When the radium plutonium tin oxide Ra2PuSnO6 (Fm-3m) is calculated with r2SCAN, the unit cell volume is 637.6 Å³ and the number of formula units Z is 4.
We ran SevenNet-0 (machine-learned potential) on Mo2Pt2Ru2TaW (Cmmm) and found that its volume of the unit cell is 249.2 Å³, its number of formula units Z is 2 and its volume per atom is 15.57 Å³.
We ran HSE06 on ClFN2Th2 (R3m) and found that its volume of the conventional unit cell (hexagonal axes, 18 atoms) is 341.5 Å³.
We ran PET-OMat-S (machine-learned potential) on K3NbSe4 (R3c) and found that its cell volume (hexagonal axes, Z = 6) is 1630 Å³ and its volume per atom is 33.96 Å³.
We ran SevenNet-l3i5 (machine-learned potential) on BBaIr2P (I4mm) and found that its unit cell volume is 190.1 Å³ and its number of atoms in the cell is 10.
When ordered Sn0.25Si0.75 (Fmm2) is calculated with GFN1-xTB (tight binding), the unit-cell volume (16 atoms) is 407.2 Å³.
We ran PET-OMAD-S+D3(BJ) (machine-learned potential) on the lithium lutetium telluride LiLuTe2 (R-3m) and found that its volume of the unit cell (hexagonal axes, Z = 3) is 298.4 Å³.
When LiAu2ZnAl intermetallic (P3m1) is calculated with LDA, the unit cell volume (Z = 1) is 80.92 Å³.
We ran LDA on ordered Rb0.8K0.2H (R-3m) and found that its conventional cell volume (hexagonal axes, 30 atoms) is 709.9 Å³.
When zirconium orthogermanate (Cmmm) is calculated with rigid-ion Morse (force field), the volume of the conventional unit cell is 132.7 Å³, the number of atoms in the cell is 12 and the volume per atom is 11.06 Å³.
When spinel CoO4V2 is calculated with r2SCAN, the unit cell volume (Z = 8) is 581.3 Å³ and the volume per atom is 10.38 Å³.
When Pt2S3Se3Sn (Cm) is calculated with MACE-MPA-0+D3(BJ) (machine-learned potential), the conventional cell volume (Z = 2) is 385.3 Å³.
We ran PBEsol on NNiSiSr (P4/nmm) and found that its cell volume is 121.5 Å³, its number of formula units Z is 2 and its volume per atom is 15.18 Å³.
We ran r2SCAN+U on iron(III) oxyfluoride (P-6m2) and found that its unit cell volume is 36.93 Å³, its number of atoms in the cell is 3 and its volume per atom is 12.31 Å³.
We ran PBEsol on ordered CuGaTe0.5S1.5 (C2) and found that its cell volume V is 322.6 Å³ and its number of atoms in the cell is 16.
We ran HSE12 on O2Sb2Te (I4/mmm) and found that its unit-cell volume is 182.6 Å³, its number of formula units Z is 2 and its volume per atom is 18.26 Å³.